compound & symmetry & method & result \\
\hline
Ba2Ag3Ga & Imm2 & r2SCAN meta-GGA & ΔE$_{hull}$ 50 meV/atom; cohesive energy 2.90 eV/atom; N(E$_{F}$) 0.64 per eV per atom; γ$_{bare}$ 9.00 mJ/(mol K²); ρ 6.23 g/cm^3 \\
RbLiAmO$_{3}$ & Cmcm & r2SCAN meta-GGA & ΔE$_{hull}$ 0.0 meV/atom; cohesive energy 4.61 eV/atom; N(E$_{F}$) 0.27 per eV per atom; γ$_{bare}$ 3.78 mJ/(mol K²); ρ 6.65 g/cm^3; SOC-corrected formation energy -2.488 eV/atom \\
Hf$_{2}$VCr$_{3}$ & R$\bar{3}$m & r2SCAN meta-GGA & ΔE$_{hull}$ 55 meV/atom; cohesive energy 4.59 eV/atom; N(E$_{F}$) 0.77 per eV per atom; γ$_{bare}$ 10.92 mJ/(mol K²); ρ 10.04 g/cm^3; SOC-corrected formation energy 0.049 eV/atom \\
YRh$_{4}$CuGa$_{2}$ & P4/mmm & r2SCAN meta-GGA & ΔE$_{hull}$ 51 meV/atom; cohesive energy 5.06 eV/atom; N(E$_{F}$) 0.40 per eV per atom; γ$_{bare}$ 7.52 mJ/(mol K²); ρ 9.93 g/cm^3 \\
La$_{5}$Al$_{2}$Ge$_{2}$ & Cmce & r2SCAN meta-GGA & ΔE$_{hull}$ 66 meV/atom; cohesive energy 4.49 eV/atom; N(E$_{F}$) 0.51 per eV per atom; γ$_{bare}$ 10.80 mJ/(mol K²); ρ 5.44 g/cm^3 \\
La$_{2}$Pt$_{3}$AgGe$_{4}$ & P$\bar{4}$m2 & r2SCAN meta-GGA & ΔE$_{hull}$ 14 meV/atom; cohesive energy 5.24 eV/atom; N(E$_{F}$) 0.45 per eV per atom; γ$_{bare}$ 10.5 mJ/(mol K²); ρ 10.58 g/cm^3; SOC-corrected formation energy -0.902 eV/atom \\
Co$_{5}$Ni$_{4}$Ir & P1 & r2SCAN meta-GGA & ΔE$_{hull}$ 22 meV/atom; cohesive energy 4.94 eV/atom; N(E$_{F}$) 0.74 per eV per atom; γ$_{bare}$ 17.6 mJ/(mol K²); ρ 10.81 g/cm^3; SOC-corrected formation energy -0.001 eV/atom \\
Hf$_{2}$Sn & Cmmm & r2SCAN meta-GGA & ΔE$_{hull}$ 60 meV/atom; cohesive energy 5.65 eV/atom; N(E$_{F}$) 0.55 per eV per atom; γ$_{bare}$ 3.90 mJ/(mol K²); ρ 12.24 g/cm^3; SOC-corrected formation energy -0.325 eV/atom \\
Ta$_{6}$WMo$_{5}$ & Immm & r2SCAN meta-GGA & ΔE$_{hull}$ 3 meV/atom; cohesive energy 7.17 eV/atom; N(E$_{F}$) 0.64 per eV per atom; γ$_{bare}$ 18.0 mJ/(mol K²); ρ 14.55 g/cm^3; SOC-corrected formation energy -0.187 eV/atom \\
FeRhGe & P4/nmm & r2SCAN meta-GGA & ΔE$_{hull}$ 36 meV/atom; cohesive energy 5.00 eV/atom; N(E$_{F}$) 0.27 per eV per atom; γ$_{bare}$ 1.92 mJ/(mol K²); ρ 9.43 g/cm^3 \\
CaCdPb & P$\bar{6}$2m & r2SCAN meta-GGA & ΔE$_{hull}$ 8 meV/atom; cohesive energy 2.50 eV/atom; N(E$_{F}$) 0.18 per eV per atom; γ$_{bare}$ 1.26 mJ/(mol K²); ρ 7.17 g/cm^3; SOC-corrected formation energy -0.524 eV/atom \\
HfFe4Sn & F-43m & r2SCAN meta-GGA & ΔE$_{hull}$ 14 meV/atom; cohesive energy 4.83 eV/atom; N(E$_{F}$) 1.14 per eV per atom; γ$_{bare}$ 16.08 mJ/(mol K²); ρ 9.80 g/cm^3; SOC-corrected formation energy -0.120 eV/atom \\
Co$_{4}$Ni$_{4}$Ir & C2/m & r2SCAN meta-GGA & ΔE$_{hull}$ 26 meV/atom; cohesive energy 4.96 eV/atom; N(E$_{F}$) 0.94 per eV per atom; γ$_{bare}$ 19.89 mJ/(mol K²); ρ 10.99 g/cm^3; SOC-corrected formation energy 0.002 eV/atom \\
NiTi$_{6}$N$_{4}$ & Cmcm & r2SCAN meta-GGA & ΔE$_{hull}$ 2 meV/atom; cohesive energy 6.29 eV/atom; N(E$_{F}$) 0.47 per eV per atom; γ$_{bare}$ 12.2 mJ/(mol K²); ρ 5.55 g/cm^3 \\
La$_{4}$AlSi$_{3}$ & Pmm2 & r2SCAN meta-GGA & ΔE$_{hull}$ 17 meV/atom; cohesive energy 4.90 eV/atom; N(E$_{F}$) 0.55 per eV per atom; γ$_{bare}$ 10.40 mJ/(mol K²); ρ 5.15 g/cm^3 \\
MgNb$_{5}$Rh$_{6}$ & P2/m & r2SCAN meta-GGA & ΔE$_{hull}$ 55 meV/atom; cohesive energy 5.98 eV/atom; N(E$_{F}$) 0.68 per eV per atom; γ$_{bare}$ 19.1 mJ/(mol K²); ρ 9.80 g/cm^3 \\
BaSrSn3 & Cmcm & r2SCAN meta-GGA & ΔE$_{hull}$ 55 meV/atom; cohesive energy 3.40 eV/atom; N(E$_{F}$) 0.34 per eV per atom; γ$_{bare}$ 4.00 mJ/(mol K²); ρ 5.34 g/cm^3; SOC-corrected formation energy -0.683 eV/atom \\
Ba$_{4}$Zn$_{3}$Ga$_{5}$ & P$\bar{6}$m2 & r2SCAN meta-GGA & ΔE$_{hull}$ 30 meV/atom; cohesive energy 2.66 eV/atom; N(E$_{F}$) 0.53 per eV per atom; γ$_{bare}$ 15.0 mJ/(mol K²); ρ 5.28 g/cm^3 \\
Ta$_{3}$CoAl$_{2}$C & Fd$\bar{3}$m & r2SCAN meta-GGA & ΔE$_{hull}$ 0.0 meV/atom; cohesive energy 6.81 eV/atom; N(E$_{F}$) 0.38 per eV per atom; γ$_{bare}$ 6.23 mJ/(mol K²); ρ 11.56 g/cm^3; SOC-corrected formation energy -0.612 eV/atom \\
Ba$_{2}$AgGa$_{4}$Si$_{3}$ & P$\bar{4}$m2 & r2SCAN meta-GGA & ΔE$_{hull}$ 102 meV/atom; cohesive energy 3.54 eV/atom; N(E$_{F}$) 0.39 per eV per atom; γ$_{bare}$ 9.1 mJ/(mol K²); ρ 5.65 g/cm^3 \\
Hf3ZrCo2 & Pmc21 & r2SCAN meta-GGA & ΔE$_{hull}$ 68 meV/atom; cohesive energy 5.92 eV/atom; N(E$_{F}$) 0.76 per eV per atom; γ$_{bare}$ 10.74 mJ/(mol K²); ρ 11.4 g/cm^3; SOC-corrected formation energy -0.222 eV/atom \\
V$_{2}$MoCr & Imm2 & r2SCAN meta-GGA & ΔE$_{hull}$ 62 meV/atom; cohesive energy 4.63 eV/atom; N(E$_{F}$) 0.67 per eV per atom; γ$_{bare}$ 6.28 mJ/(mol K²); ρ 7.70 g/cm^3 \\
Y$_{5}$BiTe$_{4}$ & Immm & r²SCAN+rVV10 & ΔE$_{hull}$ 23 meV/atom; cohesive energy 4.90 eV/atom; N(E$_{F}$) 0.52 per eV per atom; γ$_{bare}$ 12.2 mJ/(mol K²); ρ 6.58 g/cm^3; SOC-corrected formation energy -1.460 eV/atom \\
Co$_{5}$Ga & C2/m & r2SCAN meta-GGA & ΔE$_{hull}$ 49 meV/atom; cohesive energy 4.43 eV/atom; N(E$_{F}$) 0.74 per eV per atom; γ$_{bare}$ 10.44 mJ/(mol K²); ρ 8.92 g/cm^3 \\
Ca$_{3}$Cu$_{4}$Ga$_{4}$ & I$\bar{4}$3m & r2SCAN meta-GGA & ΔE$_{hull}$ 30 meV/atom; cohesive energy 3.37 eV/atom; N(E$_{F}$) 0.48 per eV per atom; γ$_{bare}$ 12.4 mJ/(mol K²); ρ 5.20 g/cm^3 \\
Sc$_{4}$Ir$_{2}$Ga & R$\bar{3}$m & r2SCAN meta-GGA & ΔE$_{hull}$ 21 meV/atom; cohesive energy 5.62 eV/atom; N(E$_{F}$) 0.50 per eV per atom; γ$_{bare}$ 8.19 mJ/(mol K²); ρ 7.88 g/cm^3; SOC-corrected formation energy -0.867 eV/atom \\
Hf3SnB & Cmcm & r2SCAN meta-GGA & ΔE$_{hull}$ 0.0 meV/atom; cohesive energy 6.28 eV/atom; N(E$_{F}$) 0.45 per eV per atom; γ$_{bare}$ 5.25 mJ/(mol K²); ρ 11.63 g/cm^3; SOC-corrected formation energy -0.572 eV/atom \\
La$_{2}$Pd$_{3}$CuAs$_{4}$ & P$\bar{4}$m2 & r2SCAN meta-GGA & ΔE$_{hull}$ 20 meV/atom; cohesive energy 4.49 eV/atom; N(E$_{F}$) 0.31 per eV per atom; γ$_{bare}$ 7.2 mJ/(mol K²); ρ 8.19 g/cm^3 \\
ScNbGaC & P$\bar{6}$m2 & r2SCAN meta-GGA & ΔE$_{hull}$ 41 meV/atom; cohesive energy 5.90 eV/atom; N(E$_{F}$) 0.32 per eV per atom; γ$_{bare}$ 2.96 mJ/(mol K²); ρ 5.90 g/cm^3 \\
NaV$_{2}$Br$_{6}$ & C2/m & r²SCAN+U+rVV10 & ΔE$_{hull}$ 23 meV/atom; N(E$_{F}$) 0.40 per eV per atom; γ$_{bare}$ 8.55 mJ/(mol K²); ρ 4.16 g/cm^3 \\
HoPd2Si & Pnma & r2SCAN meta-GGA & ΔE$_{hull}$ 0.0 meV/atom; N(E$_{F}$) 0.33 per eV per atom; γ$_{bare}$ 3.08 mJ/(mol K²); ρ 9.75 g/cm^3 \\
DyPaPo4 & Imm2 & r²SCAN+rVV10 & ΔE$_{hull}$ 0.0 meV/atom; N(E$_{F}$) 0.21 per eV per atom; γ$_{bare}$ 3.00 mJ/(mol K²); ρ 10.38 g/cm^3; M$_{tot}$ (excl. 4f) 0.00 μB per formula unit; SOC-corrected formation energy -0.823 eV/atom \\